Calculated properties

Task: estimate the PET-MAD-S 1.6+D3(BJ) (machine-learned potential) result for MgAg2SnTe4 (space group Aem2).
Answer: energy relative to the ordered I-4 structure 6.284 meV per atom

Task: estimate the AM05 result for orthorhombic Ag2InAsS4 (space group Ama2) (remark: doubtful: it includes the strain energy of another functional's geometry).
Answer: energy relative to the ordered I-4 structure -11.42 meV per atom